Simulation summary

HSE06 run on glassy InGaZnO4, Te on the In site (remark: this method missed its lab check; a learned potential made the glass) finished: standard deviation of the vertical +2 → +1 trap level above the valence band edge, taken over sites = 0.35 eV, standard deviation of the vertical 0 → +1 trap level above the valence band edge, taken over sites = 0.33 eV
HSE06 run on glassy Si2N2O, Ni interstitial defect (remark: this method missed its lab check in oxides; a learned potential made the glass) finished: standard deviation of the vertical +2 → +1 trap level above the valence band edge, taken over sites = 0.39 eV, standard deviation of the vertical 0 → +1 trap level above the valence band edge, taken over sites = 0.63 eV
HSE06 run on glassy Al2HfO5, Na interstitial defect (remark: this method missed its lab check; a learned potential made the glass; only 3 of 6 sites gave a value) finished: standard deviation of the vertical 0 → +1 trap level above the valence band edge, taken over sites = 0.20 eV
HSE06 run on amorphous HfO2, S on O's site (remark: this method missed its lab check; a learned potential made the glass) finished: standard deviation of the vertical +1 → +2 trap level above the valence band edge, taken over sites = 0.52 eV, standard deviation of the vertical +1 → 0 trap level above the valence band edge, taken over sites = 0.47 eV, standard deviation of the vertical 0 → +1 trap level above the valence band edge, taken over sites = 0.15 eV, standard deviation of the vertical -1 → 0 trap level above the valence band edge, taken over sites = 0.23 eV
HSE06 run on glassy La2Si2O7, C on the Si site (remark: this method missed its lab check; a learned potential made the glass) finished: standard deviation of the vertical -1 → 0 trap level above the valence band edge, taken over sites = 1.20 eV, standard deviation of the vertical -1 → -2 trap level above the valence band edge, taken over sites = 0.47 eV, standard deviation of the vertical -2 → -1 trap level above the valence band edge, taken over sites = 0.28 eV
HSE06 run on glassy Ta2O5, Sb on the Ta site (remark: this method missed its lab check; a learned potential made the glass) finished: standard deviation of the vertical +1 → 0 trap level above the valence band edge, taken over sites = 0.31 eV, standard deviation of the vertical -1 → 0 trap level above the valence band edge, taken over sites = 0.57 eV, standard deviation of the vertical -1 → -2 trap level above the valence band edge, taken over sites = 0.40 eV, standard deviation of the vertical -2 → -1 trap level above the valence band edge, taken over sites = 0.57 eV